{"compound": "C7H6N2O3S2", "space_group": "C2/c", "method": "r2SCAN+rVV10", "minimum hydrogen–nitrogen bond distance d_min [Å]": 1.02, "minimum carbon–hydrogen bond distance d_min [Å]": 1.08, "minimum carbon–nitrogen bond distance d_min [Å]": 1.31, "C–C nearest-neighbor distance [Å]": 1.38, "minimum oxygen–sulfur bond distance d_min [Å]": 1.46, "minimum carbon–sulfur bond distance d_min [Å]": 1.74}